DFT results

Nd2Co13Ru4(10-11) surface (space group R3m)
functional: r2SCAN
specific surface energy: 1.85 J/m^2

CaZn2N2(0001) surface (space group P-3m1)
functional: r2SCAN
specific surface energy: 0.93 J/m^2

Sc6Rh8Ir8Ge7(311) surface (space group Fm-3m)
functional: r2SCAN
specific surface energy: 1.87 J/m^2

Ca4Y2WO8F4(2-10) surface (space group P-1)
functional: r2SCAN+rVV10
specific surface energy: 0.94 J/m^2

Mg2LaAu4Zn(10-10) surface (space group R-3m), thickness t = 6.5 Å
functional: HSE06
remark: doubtful: it includes the strain energy of another functional's geometry
specific surface energy: 0.97 J/m^2

Mg11Zn4TiS16 (space group I-42m), (110) surface
functional: r2SCAN
specific surface energy: 0.64 J/m^2

Pd5SnP(111) surface (space group P4/mmm)
functional: r2SCAN
specific surface energy: 1.30 J/m^2

BaCdBi2(114) surface (space group I4/mmm)
functional: r2SCAN+rVV10
specific surface energy: 0.64 J/m^2

CaFe2O4 (monocalcium ferrite) (space group Pnma), (201) face
functional: r2SCAN
specific surface energy: 1.27 J/m^2

Sm4MgRh (space group F-43m), (100) surface
functional: r2SCAN
specific surface energy: 1.07 J/m^2

CdZnS2 (space group I-42d), (110) surface, 7.9 Å film
functional: vdW-DF-cx
remark: doubtful: it includes the strain energy of another functional's geometry
specific surface energy: 0.65 J/m^2

CaAs(10-11) surface (space group P-62m)
functional: r2SCAN+rVV10
specific surface energy: 0.96 J/m^2